With r2SCAN+rVV10, we obtain for K(H2SeO3)(HSeO3) (space group P21/c) an elastic constant (C11) of 37.2 GPa, an elastic constant (C12) of 18.5 GPa, an elastic constant (C13) of 15.8 GPa, an elastic constant (C22) of 52.8 GPa, an elastic constant (C23) of 8.6 GPa and an elastic constant (C33) of 32.9 GPa.
With r2SCAN+rVV10, we obtain for Ba3ScAs3 (space group P21/c) an elastic constant (C46) of 1.3 GPa.